{"formula": "tetragonal B2AsP", "sg": "I-42d", "xc": "DFT-r2SCAN", "net moment per formula unit [μB]": 0.00}
{"formula": "monoclinic AlSr2H7", "sg": "C2/c", "xc": "DFT-HSE06", "total magnetic moment per formula unit [μB]": 0.00}
{"formula": "cubic FeMoV2", "sg": "Fm-3m", "xc": "DFT-r2SCAN", "net moment per formula unit [μB]": 0.50}
{"formula": "B19 IrW", "xc": "DFT-PBE", "magnetic moment [μB per formula unit]": 0.00}